First-principles data

We ran r2SCAN on trigonal OS3Si2 in No. 162 (window: 120 400) and found that its position of the strongest Raman peak between 120 and 400 cm⁻¹ is 297 cm⁻¹, its Raman scattering efficiency of the strongest peak in the 120–400 cm⁻¹ range is 493.4 10⁻⁹ per cm and steradian, its Raman efficiency summed over all non-longitudinal modes between 120 and 400 cm⁻¹ is 805.5 10⁻⁹ per cm and steradian, its integrated intensity of the strongest Raman peak between 120 and 400 cm⁻¹ relative to the whole spectrum is 53 % and its highest zone-centre vibrational wavenumber excluding the longitudinal-optical (LO) shift is 1166 cm⁻¹.